Task: estimate the r2SCAN result for ZrYSbO6 [No. 163].
Answer: me* 1.10 m0

Task: estimate the GAM result for W2CaSrO8 [No. 82].
Answer: me* 2.78 m0

Q: What does r2SCAN+U give for V2O3 [C2/c]?
A: The me* is 2.10 m0.

Q: What does r2SCAN give for ordered Ga0.5Al0.5N [No. 26]?
A: The me* is 0.26 m0.